Task: estimate the r2SCAN+rVV10 shifted to the HSE06 gap result for Sb4Se3S3 (Pmc21).
Answer: long-wavelength index of refraction 3.70, electronic part of the relative permittivity (ε_el) 13.7, 589 nm refractive index 4.83, birefringence Δn at long wavelengths 0.640, refractive-index anisotropy at 589 nm 1.536 and photon energy hν at the 1 per micron onset of direct absorption 1.60 eV

Task: estimate the r2SCAN+rVV10 shifted to the HSE06 gap result for Fr2YCuCl6 (Fm-3m).
Answer: long-wavelength index of refraction 1.80, electronic part of the relative permittivity (ε_el) 3.24, 589 nm refractive index 1.83, Abbe number 38, photon energy hν at the 1 per micron onset of direct absorption 4.60 eV and calculated energy difference ΔE (absorption onset minus band gap) 0.15 eV

Task: estimate the r2SCAN shifted to the HSE06 gap result for Eu2BN2Br (R-3m).
Answer: long-wavelength index of refraction 2.16, electronic part of the relative permittivity (ε_el) 4.66, 589 nm refractive index 2.40, birefringence Δn at long wavelengths 0.072, refractive-index anisotropy at 589 nm 0.178 and photon energy hν at the 1 per micron onset of direct absorption 1.84 eV

Q: What does r2SCAN shifted to the HSE06 gap give for Li2O7Os2Sr (No. 139)?
A: The long-wavelength index of refraction is 2.79, the electronic part of the relative permittivity (ε_el) is 7.77, the 589 nm refractive index is 3.40, the birefringence Δn at long wavelengths is 0.490, the refractive-index anisotropy at 589 nm is 0.978 and the photon energy hν at the 1 per micron onset of direct absorption is 2.53 eV.

Q: What does r2SCAN+rVV10 shifted to the HSE06 gap give for AlSe3Y (No. 40)?
A: The long-wavelength index of refraction is 2.34, the electronic part of the relative permittivity (ε_el) is 5.48, the 589 nm refractive index is 2.49, the birefringence Δn at long wavelengths is 0.090, the refractive-index anisotropy at 589 nm is 0.116 and the photon energy hν at the 1 per micron onset of direct absorption is 2.95 eV.

Task: estimate the r2SCAN+rVV10 shifted to the HSE06 gap result for Ca2SnSrTe4 (No. 10).
Answer: long-wavelength index of refraction 2.84, electronic part of the relative permittivity (ε_el) 8.07, 589 nm refractive index 3.28, birefringence Δn at long wavelengths 0.055, refractive-index anisotropy at 589 nm 0.145 and photon energy hν at the 1 per micron onset of direct absorption 2.41 eV

Q: What does r2SCAN shifted to the HSE06 gap + spin-orbit coupling give for BiFrO8S2 (No. 148)?
A: The long-wavelength index of refraction is 1.73, the electronic part of the relative permittivity (ε_el) is 2.99, the 589 nm refractive index is 1.76, the birefringence Δn at long wavelengths is 0.012, the refractive-index anisotropy at 589 nm is 0.014 and the Abbe number is 31.

Q: What does r2SCAN shifted to the HSE06 gap give for CoNaSe3Ti (No. 11)?
A: The long-wavelength index of refraction is 3.45, the electronic part of the relative permittivity (ε_el) is 11.9, the 589 nm refractive index is 3.19, the birefringence Δn at long wavelengths is 1.013, the refractive-index anisotropy at 589 nm is 0.441 and the photon energy hν at the 1 per micron onset of direct absorption is 0.97 eV.

Q: What does r2SCAN+U+rVV10 shifted to the HSE06 gap give for ferrous bromide (No. 72)?
A: The long-wavelength index of refraction is 1.90, the electronic part of the relative permittivity (ε_el) is 3.60, the 589 nm refractive index is 1.95, the birefringence Δn at long wavelengths is 0.116, the refractive-index anisotropy at 589 nm is 0.131 and the Abbe number is 23.

Q: What does r2SCAN shifted to the HSE06 gap give for F6Fr2NaRh (No. 225)?
A: The long-wavelength index of refraction is 1.62, the electronic part of the relative permittivity (ε_el) is 2.62, the 589 nm refractive index is 1.63, the Abbe number is 66, the photon energy hν at the 1 per micron onset of direct absorption is 7.19 eV and the calculated energy difference ΔE (absorption onset minus band gap) is 2.84 eV.

Q: What does r2SCAN shifted to the HSE06 gap give for O7P2SnZn (No. 2)?
A: The long-wavelength index of refraction is 1.74, the electronic part of the relative permittivity (ε_el) is 3.03, the 589 nm refractive index is 1.78, the birefringence Δn at long wavelengths is 0.094, the refractive-index anisotropy at 589 nm is 0.118 and the Abbe number is 29.

Q: What does r2SCAN+U shifted to the HSE06 gap give for CoCrCu2O4 (No. 164)?
A: The long-wavelength index of refraction is 2.60, the electronic part of the relative permittivity (ε_el) is 6.77, the 589 nm refractive index is 2.84, the birefringence Δn at long wavelengths is 0.195, the refractive-index anisotropy at 589 nm is 0.269 and the photon energy hν at the 1 per micron onset of direct absorption is 3.07 eV.

Q: What does r2SCAN shifted to the HSE06 gap give for Ag7PSe6 (No. 198)?
A: The long-wavelength index of refraction is 2.87, the electronic part of the relative permittivity (ε_el) is 8.21, the 589 nm refractive index is 3.24, the photon energy hν at the 1 per micron onset of direct absorption is 1.40 eV, the calculated energy difference ΔE (absorption onset minus band gap) is 0.04 eV and the photon energy hν at the 10 per micron onset of direct absorption is 2.38 eV.

Task: estimate the r2SCAN+U shifted to the HSE06 gap result for CeF6Ti (No. 71).
Answer: long-wavelength index of refraction 1.43, electronic part of the relative permittivity (ε_el) 2.05, 589 nm refractive index 1.44, birefringence Δn at long wavelengths 0.006, refractive-index anisotropy at 589 nm 0.009 and Abbe number 40

Q: What does r2SCAN+rVV10 shifted to the HSE06 gap give for Ga4GeSe7 (No. 7)?
A: The long-wavelength index of refraction is 2.62, the electronic part of the relative permittivity (ε_el) is 6.89, the 589 nm refractive index is 2.85, the birefringence Δn at long wavelengths is 0.094, the refractive-index anisotropy at 589 nm is 0.136 and the photon energy hν at the 1 per micron onset of direct absorption is 2.70 eV.

Q: What does r2SCAN+rVV10 shifted to the HSE06 gap give for Ca2GeS4 (No. 70)?
A: The long-wavelength index of refraction is 2.16, the electronic part of the relative permittivity (ε_el) is 4.65, the 589 nm refractive index is 2.24, the birefringence Δn at long wavelengths is 0.063, the refractive-index anisotropy at 589 nm is 0.077 and the Abbe number is 19.